Computed values

monoclinic Co₂LiP₃O₁₀ (P2₁/m, monoclinic) by r²SCAN+U -> cell volume V 347.8 Å³, number of formula units Z 2, volume per atom 10.87 Å³
trigonal ordered Hg₀.₅Zn₀.₅S (P3m1, trigonal) by PBE+D4 -> cell volume V 90.08 Å³, number of atoms in the cell 4
orthorhombic Ti₄CuAgPtNi (Pmm2, orthorhombic) by GGA-PBEsol -> cell volume V 116.3 Å³, number of formula units Z 1, volume per atom 14.53 Å³
cubic CdTe by r²SCAN -> cell volume V 282.7 Å³, number of formula units Z 4, volume per atom 35.34 Å³
orthorhombic MoW₂RuC₄ (Pmm2, orthorhombic) by SevenNet-0 (machine-learned potential) -> cell volume V 83.75 Å³, number of formula units Z 1
triclinic MoPtAg₂Te₆ (P1̄, triclinic) by r²SCAN+rVV10 -> cell volume V 1084 Å³, number of atoms in the cell 40, volume per atom 27.10 Å³
rhombohedral Co₂Cr₂C (R3̄m, rhombohedral) by r²SCAN -> cell volume V (hexagonal axes) 158.2 Å³, number of atoms in the cell 15, volume per atom 10.54 Å³
monoclinic ordered Mg₀.₂₅Hg₀.₇₅O (C2, monoclinic) by r²SCAN+rVV10 -> cell volume V (160 atoms) 2304 Å³
gaspéite (NiCO₃) by GGA-PBE -> cell volume V (hexagonal axes, Z = 6) 276.9 Å³
Be4Te3Se (I-42m) by r²SCAN+rVV10 -> cell volume V 335.8 Å³, number of atoms in the cell 16
orthorhombic AgLaO₃ (Pbcm, orthorhombic) by r²SCAN -> cell volume V 299.8 Å³, number of formula units Z 4
cubic Rb₂SeCl₆ (Fm3̄m, cubic) by r²SCAN -> cell volume V (36 atoms) 1019 Å³, volume per atom 28.32 Å³
tetragonal Cu₂ZrSr (P4/mmm, tetragonal) by r²SCAN+SOC -> cell volume V 84.62 Å³, number of atoms in the cell 4
trigonal TbTl₄Te₅ (P3m1, trigonal) by r²SCAN+rVV10 -> cell volume V 351.7 Å³, number of atoms in the cell 10
triclinic SnInCu₃Se₅ (P1, triclinic) by r²SCAN+rVV10 -> cell volume V 234.6 Å³, number of atoms in the cell 10, volume per atom 23.46 Å³
fcc Pd by SevenNet-l3i5 (machine-learned potential) -> cell volume V 61.85 Å³, number of atoms in the cell 4
Hf3BSe3 (P21/m) by r²SCAN -> cell volume V 281.5 Å³, number of atoms in the cell 14
rhombohedral InCuTe₂ (R3m, rhombohedral) by r²SCAN -> cell volume V (hexagonal axes) 363.4 Å³, number of atoms in the cell 12
monoclinic Nb₆O₁₂I₇ (C2/m, monoclinic) by r²SCAN -> cell volume V (100 atoms) 2636 Å³
monoclinic TlRb₅Cl₆ (C2/m, monoclinic) by r²SCAN+rVV10 -> cell volume V (24 atoms) 829.0 Å³, volume per atom 34.54 Å³
trigonal CdScNaCl₆ (P3, trigonal) by LDA -> cell volume V (9 atoms) 177.9 Å³
monoclinic Ni₂SiO₅ (C2/m, monoclinic) by HSE -> cell volume V (32 atoms) 350.7 Å³
rutile SnO₂ (P4₂/mnm, tetragonal) by r²SCAN -> cell volume V 72.87 Å³, number of atoms in the cell 6
C-type Sc₂O₃ by revPBE -> cell volume V (80 atoms) 987.2 Å³, volume per atom 12.34 Å³